First-principles data

Within DFT-r2SCAN, a neutral Ir vacancy in Mg2IrSi2 (P4/mbm) (40-atom cell, from the pure elements) is found to have a defect formation energy of 4.26 eV. Within WC, a neutral Rh-on-Ti antisite in TiRh7 (Fm-3m) (32-atom cell, Ti-rich) (remark: doubtful: it includes the strain energy of another functional's geometry) is found to have a defect formation energy of 3.29 eV. V_Br× (next to 1 Pt) in Br6Cs2HgPt (I4/mmm) (supercell size: 30 atoms, reference: pure elements) was studied in PET-OMat-S (machine-learned potential), where its defect formation energy equals 1.92 eV. V_S× in LiLuS2 (R-3m) (supercell size: 28 atoms, reference: pure elements) was studied in SOGGA11 (remark: doubtful: it includes the strain energy of another functional's geometry), where its defect formation energy equals 4.11 eV. V_Au× in Al3AuSi2Y3 (P31m) (supercell size: 54 atoms, reference: pure elements) was studied in DFT-r2SCAN, where its defect formation energy equals 1.25 eV. Within DFT-r2SCAN, V_Ni× in NiPdTa (P4/nmm) (μ_Ni at the Ni-rich limit) is found to have a defect formation energy of 2.04 eV. A neutral P vacancy (site 1 of 3) in In4NP3 (P3m1) (32-atom cell, from the pure elements) was studied in DFT-PBEsol, where its defect formation energy equals 1.98 eV. Within DFT-PBEsol, Ga_Si× (5-fold site) in GaIr4La2Si3 (P-4m2) (supercell size: 30 atoms, reference: pure elements) is found to have a defect formation energy of 0.97 eV.